DFT results

Crystal	Symmetry	Case	Theory	Remark	Result	expt.
amorphous Hf95Al5 oxynitride with 50% N	-	-	r2SCAN+rVV10	a learned potential made the glass	isochoric specific heat capacity from harmonic phonons at 100 K 0.109 kJ/(kg K); isochoric specific heat capacity from harmonic phonons at 150 K 0.157 kJ/(kg K); isochoric specific heat capacity from harmonic phonons at 200 K 0.197 kJ/(kg K); isochoric specific heat capacity from harmonic phonons at 250 K 0.226 kJ/(kg K); isochoric specific heat capacity from harmonic phonons at 300 K 0.249 kJ/(kg K); isochoric specific heat capacity from harmonic phonons at 400 K 0.278 kJ/(kg K)	-
SrBr<sub>2</sub>·2H<sub>2</sub>O	C2/c	-	r²SCAN	-	EFG tensor eigenvalue V<sub>zz</sub> for Sr 5.76 ×10²¹ V/m²; η<sub>Q</sub>(Sr) 0.57; magnitude of e²qQ/h at the Sr site 42.5 MHz; highest pure quadrupole resonance frequency of strontium 6.89 MHz; EFG tensor eigenvalue V<sub>zz</sub> for O -13.4 ×10²¹ V/m²; η<sub>Q</sub>(O) 0.80	-
La2YInO	P4/mmm	-	r2SCAN+rVV10	-	free-carrier plasma frequency 3.75 eV; rms band velocity at the Fermi level 4.61 ×10⁵ m/s; electrical resistivity times electron MFP 16.6 ×10⁻¹⁶ Ω m²; lowest plasma frequency ω<sub>p</sub> 3.72 eV; largest principal plasma frequency 3.77 eV; ρ<sub>0λ</sub> along the best axis 16.4 ×10⁻¹⁶ Ω m²	-
Li<sub>3</sub>WO<sub>4</sub>	P-1	-	HSE06	-	theoretical band gap E<sub>g</sub> 2.00 eV	-
CsGa<sub>3</sub>	I-4m2	holes	HSE06 with spin–orbit coupling	-	thermoelectric power at 300 K and a carrier density of 1e+18 cm⁻³ 525 μV/K; thermoelectric power at 300 K and a carrier density of 1e+19 cm⁻³ 330 μV/K; thermoelectric power at 300 K and a carrier density of 1e+20 cm⁻³ 157 μV/K; thermoelectric power at 300 K and a carrier density of 1e+21 cm⁻³ 44 μV/K	-
UTe2Cl2	C2/m	-	r2SCAN+rVV10	-	hole eff. mass (5° from [101]) 0.78 m₀; hole eff. mass (7° from [10−1]) 0.96 m₀; m*<sub>h</sub>,b 23 m₀	-
AgGe<sub>2</sub>AsS<sub>6</sub>	C2/c	-	r2SCAN with spin–orbit coupling	-	SOC-induced valence-band spin splitting 0.00 meV; spin-splitting parameter α of the valence band 0.00 eV Å; conduction band spin-splitting energy 0.00 meV; CB spin-splitting coefficient α 0.00 eV Å	-
CaNiGa<sub>3</sub>	Cmcm	-	r²SCAN	-	Re(ε) at 633 nm -5.4; imaginary dielectric function ε<sub>2</sub>(633 nm) 20	-
C6H12N2S4	C2/m	-	r2SCAN+rVV10	-	Bader partial charge averaged over C sites 0.03 e; Bader partial charge averaged over H sites 0.07 e; Bader partial charge averaged over N sites -0.84 e; Bader partial charge averaged over S sites 0.16 e	-
YGa<sub>3</sub>Al<sub>2</sub>	P-3m1	-	r²SCAN	-	C11 153 GPa; C12 58.9 GPa; C13 35.3 GPa; C33 140 GPa; C44 57.2 GPa; C14 -11.2 GPa	-
Rb<sub>2</sub>LiIrBr<sub>6</sub>	P-3m1	-	rev-vdW-DF2	-	theoretical minimum direct band gap 1.495 eV	-
Sc<sub>3</sub>RuPt<sub>2</sub>Ga<sub>3</sub>	P-62m	-	PBEsol with spin–orbit coupling	-	ħω_p 2.7 eV; rms Fermi velocity √⟨v_F²⟩ 0.27 ×10⁶ m/s; logarithmic average phonon frequency ω<sub>log</sub> 14 meV; Allen–Dynes root-mean-square phonon frequency ω<sub>2</sub> 18 meV; EPC constant λ × second moment of the phonon energy ⟨ω²⟩ 160 meV²; phonon energy at which the cumulative electron-phonon coupling λ(ω) reaches half its total 14 meV	-
Ti<sub>4</sub>Ta<sub>3</sub>CrN<sub>6</sub>	C2/m	-	PBEsol	-	atomic volume 10.7 Å³/atom	-
CsNdHgSe<sub>3</sub>	Cmcm	-	r2SCAN+rVV10	-	first-neighbor distance r(Hg–Se) 2.61 Å; first-neighbor distance r(Nd–Se) 2.98 Å; first-neighbor distance r(Cs–Se) 3.59 Å	-
NaLiPb<sub>2</sub>S<sub>3</sub>	Cm	-	rMS-RPBEl	doubtful: it includes the strain energy of another functional's geometry	heat of formation -0.72 eV/atom	-
BiSb<sub>3</sub>S<sub>2</sub>Se<sub>2</sub>Te<sub>2</sub>	Pm	-3.6% uniaxial strain parallel to [100]	rev-vdW-DF2	-	energy relative to the unstrained structure 6.744 meV atom⁻¹; uniaxial tensile stress (negative in compression) -2.018 GPa	-
ZnGa<sub>2</sub>SiAs<sub>4</sub>	I-42m	(1 0 1) surface plane, top layer a half-occupied layer of Zn, then As, from the bulk band edges	r²SCAN	-	surface ionization potential 4.97 eV	-
YCu6O8I	Fm-3m	-	r²SCAN	-	G-modulus 57 GPa; elastic modulus 153 GPa	-
Ir2Si	Fm-3m	-	MACE-MPA-0 (machine-learned potential)	without LO-TO splitting	highest optical phonon frequency at Γ 321 cm-1	-
ScV<sub>6</sub>Ge<sub>6</sub>	P6/mmm	-	r²SCAN	-	imaginary part of the interband dielectric function at 0.5 eV 62; imaginary part of the interband dielectric function at 0.75 eV 63; imaginary part of the interband dielectric function at 1 eV 39; imaginary part of the interband dielectric function at 1.25 eV 35; imaginary part of the interband dielectric function at 1.5 eV 26; imaginary part of the interband dielectric function at 2 eV 17	-
Y6O5F8	P21/c	-	r2SCAN shifted to the HSE06 gap	-	energy at which direct absorption first reaches 1 per micrometre 7.22 eV; theoretical absorption edge offset above E<sub>g</sub> 0.42 eV; energy at which direct absorption first reaches 10 per micrometre 7.62 eV; α<sub>direct</sub> at λ = 589 nm 0.00 per μm; photovoltaic efficiency limit of a 0.5 μm film from direct optical transitions 0.0 %	-
SnSi<sub>2</sub>O<sub>6</sub>	C222	+1.2% (001) biaxial strain	mBJ	-	average electron effective mass 0.83 m₀	-
Cr<sub>2</sub>CoGe	F-43m	-	MACE-MPA-0 (machine-learned potential)	-	atomic volume 11.8 Å³/atom	-
hcp terbium metal	-	-	AM05	-	K<sub>0</sub> 41 GPa	bulk modulus = 38.7 GPa (α, close-packed hexagonal, 300 K)
LiBa<sub>2</sub>Cu<sub>3</sub>O<sub>6</sub>	Fmmm	-	r²SCAN	-	heat of formation -1.69 eV/atom	-
Na<sub>2</sub>PbInCl<sub>5</sub>	Cmc2<sub>1</sub>	-	r2SCAN+rVV10	-	EFG tensor eigenvalue V<sub>zz</sub> for Pb -3.77 ×10²¹ V/m²; η<sub>Q</sub>(Pb) 0.17; EFG tensor eigenvalue V<sub>zz</sub> for In -4.86 ×10²¹ V/m²; η<sub>Q</sub>(In) 0.94; magnitude of e²qQ/h at the In site 90.8 MHz; highest pure quadrupole resonance frequency of indium 14.0 MHz	-
CsBi3Se5	Pnma	-	r2SCAN+rVV10	-	EFG tensor eigenvalue V<sub>zz</sub> for Cs 9.47 ×10²¹ V/m²; η<sub>Q</sub>(Cs) 0.52; magnitude of e²qQ/h at the Cs site 0.786 MHz; highest pure quadrupole resonance frequency of cesium 0.164 MHz	-
LaSbS2Br2	P21/c	interstitial H	r2SCAN+rVV10 with HSE06 band edges	-	ZPL (e⁻ capture at q = 0) 1.57 eV; lattice relaxation energy for electron capture by the 0 charge state 1.43 eV	-
RbCuBr<sub>2</sub>F	P2<sub>1</sub>/m	-	r2SCAN+U+rVV10	-	n(Rb 4p) per atom summed over filled states 6.0; band center ε_4p − E<sub>VBM</sub> of occupied Rb states -8.88 eV; n(Cu 3d) per atom summed over filled states 9.3; band center ε_3d − E<sub>VBM</sub> of occupied Cu states -3.64 eV; n(Br 4p) per atom summed over filled states 5.5; band center ε_4p − E<sub>VBM</sub> of occupied Br states -1.56 eV	-
GaAuBi2	R3m	at 3 GPa	PET-MAD-S 1.6 (machine-learned potential)	-	lowest zone-center optical phonon frequency (negative if imaginary) 26.07 cm-1	-
Ca2FeAl2Si4BO16	P-1	-	HSE06	-	theoretical direct band gap 2.57 eV	-
monoclinic ULa2Cs3S6	C2/m, No. 12	-	r2SCAN+rVV10	-	largest magnetic moment from the spin density integrated over an atomic sphere 2.57 μ_B	-